Simulation summary

1. RbClF₄ (I4/mcm): r2SCAN+rVV10 unit cell volume (24 atoms) 433.7 Å³
2. Ga₂Al₃ (R3̄m): DFT (LDA) volume of the conventional unit cell (hexagonal axes, 15 atoms) 243.2 Å³
3. Sc₅HfO₂N₄ (C2/m): DFT (r2SCAN) volume of the unit cell 270.2 Å³, number of formula units Z 2, volume per atom 11.26 Å³
4. HfTiBS (R3m): vdW-DF3-opt1 cell volume V (hexagonal axes) 171.4 Å³, number of formula units Z 3
5. CF₄ (Cmc2₁): r2SCAN+D3(BJ) volume of the unit cell (Z = 4) 244.6 Å³
6. GeTa₄C₄Sn (P3m1): MACE-MPA-0 (machine-learned potential) unit-cell volume 156.3 Å³, number of atoms in the cell 10
7. Cs2SnBrCl3I2 (Cm): DFT-PBEsol cell volume (36 atoms) 1310 Å³
8. Ta6Mo3W2Co (Immm): DFT-PBEsol conventional cell volume 384.3 Å³, number of atoms in the cell 24